DFT results

When magnesium incorporated on the scandium sublattice (MgSc) in ScPSe3S (P-1, No. 2) is calculated with HSE06 (remark: further charges may be stable), the acceptor ionization energy (0/-) is 0.54 eV and the E_CBM - E(0/-) is 1.46 eV. When In3GaP2Sb2 (C2, No. 5) ((100) in-plane biaxial strain of +3%) is calculated with r2SCAN, the frequency of the lowest Γ-point optical mode (negative values denote imaginary frequencies) is 56.50 cm⁻¹. We ran r2SCAN on BeZn2CdS4 (P-42m, No. 111) and found that its average electronic part of the relative permittivity is 5.361, its n∞ (orientational average) is 2.315 and its birefringence Δn (ne − no) is -0.022. We ran r2SCAN+rVV10 on PaHCl6 (P-1, No. 2) and found that its average Pa Bader charge is 2.66 e, its average H Bader charge is 0.43 e and its average Cl Bader charge is -0.51 e.